r2SCAN+rVV10 run on Sr2AuBi2 in C2/m finished: calculated band gap = 0.00 eV
DFT (r2SCAN) run on Ba2BiPO6 in Fm-3m finished: calculated band gap = 3.12 eV
DFT (r2SCAN) run on TaMnCu6 in P4/mmm, on the lattice of TaMnNi6 finished: calculated band gap = 0.00 eV
hybrid DFT (HSE06) run on In3Ga2B2Bi7 in R3m finished: calculated band gap = 0.00 eV